First-principles data

We ran r2SCAN+D3 on CaI2 [P-3m1, no. 164] and found that its cell volume is 121.4 Å³, its number of atoms in the cell is 3 and its volume per atom is 40.47 Å³.

When NbO6Pb2Sc [Amm2, no. 38] is calculated with DFT (r2SCAN), the cell volume is 280.0 Å³ and the number of atoms in the cell is 20.

We ran DFT (r2SCAN) on DyIrSi2 [Cmcm, no. 63] and found that its cell volume is 284.6 Å³ and its number of formula units Z is 4.

When I8KRbTl2 [I-4, no. 82] is calculated with r2SCAN+rVV10, the cell volume (24 atoms) is 1077 Å³ and the volume per atom is 44.86 Å³.

When alpha-Mg2O4Si is calculated with MS2, the cell volume (Z = 4) is 287.8 Å³.

When Cs2O4Te [I4/mmm, no. 139] is calculated with DFT-LDA (remark: doubtful: it relaxed to a cell whose proportions differ from the given one's by over 8%), the cell volume is 239.6 Å³, the number of formula units Z is 2 and the volume per atom is 17.12 Å³.

When Cu2S2Se2SnZn [P1, no. 1] is calculated with PET-OMat-S (machine-learned potential), the cell volume is 176.3 Å³ and the number of atoms in the cell is 8.

We ran r2SCAN+rVV10 on CuInSiS4 [I-4] and found that its cell volume (14 atoms) is 287.7 Å³.